Computed values

When Hf₂La₃O₄N₃ (Imm2, #44) is calculated with r2SCAN, the unit-cell volume (Z = 2) is 363.4 Å³.
We ran optB88-vdW on wurtz-stannite Cu₂MgSiSe₄ and found that its unit cell volume (Z = 2) is 369.9 Å³ and its volume per atom is 23.12 Å³.
We ran vdW-DF-cx on PbSnS2 (R-3m) and found that its cell volume (hexagonal axes, 12 atoms) is 306.6 Å³.
When platinum nickel silicide (PtNiSi₂) (Pmc2₁, #26) is calculated with SevenNet-l3i5 (machine-learned potential), the unit cell volume (Z = 2) is 109.4 Å³ and the volume per atom is 13.67 Å³.
We ran PBEsol on Ba3PbSe4 (Pm-3m) and found that its volume of the unit cell is 268.4 Å³ and its number of formula units Z is 1.
We ran HSE06 on tetragonal yttrium oxide fluoride (P4/nmm, #129) and found that its conventional cell volume (6 atoms) is 80.04 Å³.
We ran PBE on titanium aluminum germanide (Ti₃AlGe₂) (P6₃/mmc, #194) and found that its conventional cell volume (Z = 2) is 216.6 Å³ and its volume per atom is 18.05 Å³.
We ran PBE+D3(BJ) on trigonal Te (P3121) and found that its unit cell volume (3 atoms) is 96.31 Å³.